DFT results

- K2NiBr6 (Fm-3m): r²SCAN+U+rVV10 principal EFG component V_zz at the K site 0.00 ×10²¹ V/m², principal EFG component V_zz at the Ni site 0.00 ×10²¹ V/m², principal EFG component V_zz at the Br site 40.5 ×10²¹ V/m², EFG asymmetry (Br) 0.00, magnitude of C_Q(Br) 302 MHz, highest-frequency Br NQR line 151 MHz
- MgLuNi2P2 (P-3m1): SevenNet-l3i5 (machine-learned potential) min. optical phonon freq. at Γ (imag. as negative) 106.8 cm⁻¹
- Ba2CaSiO (C2/m): PBEsol+D3(BJ) (remark: doubtful: it includes the strain energy of another functional's geometry) E_f -1.48 eV atom⁻¹
- Pr2(C2O4)3·6H2O (P-1): r²SCAN+rVV10 (remark: 4f levels left out) distance to the convex hull 32 meV per atom, crystallographic density D_x 2.81 g/cm3
- ordered K0.75Li0.25Si (Pnma): r2SCAN meta-GGA mean K Bader volume 24.4 Å^3, mean Li Bader volume 4.0 Å^3, mean Si Bader volume 37.7 Å^3
- Rb2RhO4 (C2/m): r2SCAN meta-GGA effective mass of holes at 5° to the a-axis 23 mₑ, hole effective mass along b 24 mₑ
- Ti3MoIr2 (P4/mmm): r2SCAN meta-GGA mean net atomic charge of Ti from Bader analysis 1.40 e, mean net atomic charge of Mo from Bader analysis -0.99 e, mean net atomic charge of Ir from Bader analysis -1.61 e
- elemental fluorine (I4/m), at 8 GPa: r²SCAN+D3(BJ) volumetric strain -25.95 %
- Gd2W2O9 (P-1), at 300 K: r2SCAN meta-GGA phonon thermal conductivity along the a axis 2.6 W/(m K), lattice thermal conductivity κ_l in the b direction 2.4 W/(m K), lattice thermal conductivity along the c axis 2.1 W/(m K)
- Ba3Hf2Se7 (I4/mmm): r2SCAN meta-GGA average volume per atom 29.9 Å3/atom
- terbium monophosphide (Fm-3m): HSE06 hybrid DFT thermopower S (undoped, T = 300 K) -5 uV/K, thermopower S (undoped, T = 600 K) -10 uV/K, thermopower S (undoped, T = 900 K) -12 uV/K
- Mg2Rh3Al (Cmmm): r2SCAN meta-GGA product of resistivity and electron mean free path along the least favourable axis 10.7 ×10⁻¹⁶ Ω m²
- Cs2Li2SiO4 (P-1): r2SCAN meta-GGA √⟨u²⟩ per Cartesian component for Cs at 0 K 0.046 Å, √⟨u²⟩ per Cartesian component for Li at 0 K 0.081 Å, √⟨u²⟩ per Cartesian component for Si at 0 K 0.045 Å, √⟨u²⟩ per Cartesian component for O at 0 K 0.063 Å
- ordered ZrTe0.5S1.5 (C2/m): r²SCAN+rVV10 C44 38.6 GPa, C55 23.1 GPa, C66 14.6 GPa, C15 -8.5 GPa, C25 -6.5 GPa, C35 -31.2 GPa
- sphalerite zinc monoselenide, +2.4% shear strain between [110] and [001]: r2SCAN meta-GGA ΔE vs. the undeformed cell 1.684 meV per atom, shear stress component 0.993 GPa
- MoMnB3 (Cmcm): r2SCAN meta-GGA E_f -0.35 eV atom⁻¹